Computed values

| formula | space group | theory | result |
|---|---|---|---|
| Pb<sub>2</sub>PdGd | #63 | PBE+U | volume of the unit cell (Z = 8) 840.6 Å³ |
| NbMoV2O8 | Pmmm | MACE-MPA-0 (machine-learned potential) | cell volume (Z = 1) 138.1 Å³; volume per atom 11.51 Å³ |
| FeCo<sub>2</sub>Si | #225 | PET-OMat-S (machine-learned potential) | volume of the unit cell (Z = 4) 177.3 Å³ |
| PtMn<sub>2</sub>Te<sub>6</sub> | #162 | r²SCAN+rVV10 | volume of the unit cell 235.3 Å³; number of atoms in the cell 9 |
| MoLiF<sub>4</sub> | #13 | r²SCAN+U | unit cell volume 140.0 Å³; number of atoms in the cell 12; volume per atom 11.67 Å³ |
| TlAlK<sub>2</sub>Te<sub>4</sub> | #121 | HISS | cell volume V 546.5 Å³; number of atoms in the cell 16; volume per atom 34.15 Å³ |
| Cu3Fe4AuO8 | R-3m | PBE0 | unit cell volume (hexagonal axes) 561.1 Å³; number of formula units Z 3; volume per atom 11.69 Å³ |
| Ni<sub>2</sub>IrLa | #160 | PET-OMat-S (machine-learned potential) | unit cell volume (hexagonal axes, 12 atoms) 228.7 Å³; volume per atom 19.06 Å³ |
| CuAg<sub>2</sub>Co | #40 | PBEsol | unit cell volume 223.0 Å³; number of atoms in the cell 16 |
| LiSiBO<sub>4</sub> | #146 | r²SCAN | volume of the unit cell (hexagonal axes, 126 atoms) 1163 Å³ |
| B4PAsSb2 | Pmm2 | PBEsol | unit cell volume (8 atoms) 121.0 Å³ |
| Sn<sub>3</sub>Ni<sub>12</sub>Sc | #123 | r²SCAN | cell volume (Z = 1) 200.0 Å³ |